Calculations on PdSO₃ (P2₁/m) with r2SCAN+rVV10 yield a bulk modulus of 49 GPa. Calculations on CrSn(SO₄)₂ (C2/m) with r2SCAN+U yield a bulk modulus of 60 GPa. With r²SCAN, we obtain for Sc₃Cu₂Zn₉ (Immm) a bulk modulus of 97 GPa. With r²SCAN, we obtain for Li8Sr8Mg2Ga8Al13SiN31 (P1) a bulk modulus of 127 GPa. With r²SCAN, we obtain for Sr2GaSnS5 (Cmc21) a bulk modulus of 47 GPa. With SevenNet-l3i5 (machine-learned potential), we obtain for ordered Sr₀.₅Ca₀.₅Zn₂Bi₂ (C2/m) a bulk modulus of 33 GPa. With r²SCAN, we obtain for monoclinic Gd₄Al₂O₉ a bulk modulus of 137 GPa. With r2SCAN+rVV10, we obtain for Sr₃Sb₂Te₂S₄ (R-3m) a bulk modulus of 39 GPa. Calculations on YCrF₆ (Fm-3m) with r2SCAN+U yield a bulk modulus of 96 GPa. With r²SCAN, we obtain for LaPtAlSi2 (I4mm) a bulk modulus of 115 GPa. Calculations on TiAuAl₂ (P4/mmm) with EAM (force field) (remark: doubtful: it relaxed to a cell whose proportions differ from the given one's by over 8%) yield a bulk modulus of 74 GPa. Calculations on Hf₂O (Pnnm) with r²SCAN yield a bulk modulus of 183 GPa. Calculations on Ag3Cu7 (C2/m) with EAM (force field) yield a bulk modulus of 110 GPa. With r²SCAN, we obtain for Ba₂CaF₆ (Immm) a bulk modulus of 68 GPa. Calculations on Ca₂MgNiGa₆ (P-3m1) with r²SCAN yield a bulk modulus of 63 GPa. Calculations on ordered Sc₀.₃₇₅In₀.₂₅Al₀.₃₇₅N (R3m) with SevenNet-0 (machine-learned potential) yield a bulk modulus of 213 GPa. With r2SCAN+rVV10, we obtain for Tl₃InSe₃ (P-1) a bulk modulus of 25 GPa. With r²SCAN, we obtain for Fe2Pt2Cu3 (C2/m) a bulk modulus of 187 GPa. With r²SCAN, we obtain for KBaPO4 (Pnma) a bulk modulus of 61 GPa. With r²SCAN, we obtain for HoHg (Pm-3m) a bulk modulus of 77 GPa. Calculations on GaNb₄Te₈ (R3m) with r2SCAN+rVV10 yield a bulk modulus of 62 GPa. With r²SCAN, we obtain for Ba₂RhZrO₆ (Fm-3m) a bulk modulus of 171 GPa. With r2SCAN+rVV10, we obtain for C₁₂H₉ClN₄OS (P-1) a bulk modulus of 14 GPa. Calculations on LiEu4(CN2)3I3 (P63/mmc) with r²SCAN yield a bulk modulus of 47 GPa.